{"formula": "monoclinic CaInGe", "sg": "C2/m, no. 12", "xc": "r²SCAN", "stiffness coefficient c44 [GPa]": 30.4, "stiffness coefficient c55 [GPa]": 29.0, "stiffness coefficient c66 [GPa]": 12.3, "stiffness coefficient c15 [GPa]": -4.2, "stiffness coefficient c25 [GPa]": 4.0, "stiffness coefficient c35 [GPa]": -5.2}
{"formula": "NdMg5Ni", "sg": "Cmcm", "xc": "r²SCAN", "spectral reflectance R(λ) at 450 nm [%]": 67, "spectral reflectance R(λ) at 550 nm [%]": 67, "spectral reflectance R(λ) at 633 nm [%]": 67, "spectral reflectance R(λ) at 650 nm [%]": 67}
{"formula": "Cr4AlB6", "sg": "Cmmm", "xc": "r²SCAN", "remark": "without LO-TO splitting", "highest phonon wavenumber at q = 0 (without LO–TO splitting) [1/cm]": 954}
{"formula": "orthorhombic In2GaBr3", "sg": "Immm, no. 71", "xc": "r2SCAN+SOC", "electronic band gap at the r2SCAN+SOC level [eV]": 1.21}
{"formula": "GeIrS", "sg": "P21/c", "case": "at 600 K", "xc": "r²SCAN", "cubic anharmonic force as a percentage of the harmonic force at classical thermal displacements": 18, "percent 4-phonon contribution to τ⁻¹ of heat-carrying phonons": 5, "percentage of lattice thermal conductivity from wave-like tunnelling": 1}
{"formula": "ruthenium aluminide (110) on top of rock salt-type lithium fluoride (001)", "xc": "r2SCAN+rVV10", "remark": "this method failed a lab check: a work of adhesion's change between two substrates", "W_sep [J/m²]": 0.35, "W_adh (upper limit 2 × metal surface energy) [J/m²]": 0.35, "equilibrium wetting angle θ_eq [degrees]": 150}
{"formula": "silver gallium telluride (103) [I-42d]/silver indium selenide (103) [I-42d], coincidence cell 3", "xc": "r2SCAN+rVV10 with dielectric-dependent hybrid r2SCAN band edges", "remark": "not checked against measurements", "VBO (film − the substrate) [eV]": 0.57, "CBO (film − the substrate) [eV]": 0.68}
{"formula": "rhombohedral YH2Br", "sg": "R-3m, no. 166", "xc": "r2SCAN+rVV10 shifted to the HSE06 gap", "calculated E_onset − E_g [eV]": 0.30, "absorption threshold for vertical transitions at α = 10 μm⁻¹ [eV]": 2.74, "direct optical absorption coefficient α at λ = 589 nm [per μm]": 0.00, "theoretical maximum power conversion efficiency of a 0.5 μm thick solar cell from direct absorption [%]": 7.6}
{"formula": "CoNi3Cu4", "sg": "P-4m2", "xc": "LDA", "remark": "without LO-TO splitting", "highest phonon wavenumber at q = 0 (without LO–TO splitting) [1/cm]": 297}
{"formula": "orthorhombic MgNiSi", "sg": "Pnma, no. 62", "xc": "r²SCAN", "spectral reflectance R(λ) at 450 nm [%]": 42, "spectral reflectance R(λ) at 550 nm [%]": 51, "spectral reflectance R(λ) at 633 nm [%]": 59, "spectral reflectance R(λ) at 650 nm [%]": 60}
{"formula": "trigonal YSc2Al3N6", "sg": "P-3m1, no. 164", "case": "neutral scandium-on-yttrium antisite (Sc_Y), 48-atom cell, μ_i = μ_i(pure element)", "xc": "r²SCAN", "E_f [eV]": -1.25}
{"formula": "tantalum disilicide deposited on silicon (111), with interfacial Pt", "xc": "r2SCAN with HSE06 band edges", "remark": "this method failed its lab check", "n-SBH [eV]": 0.73, "p-SBH [eV]": 0.39}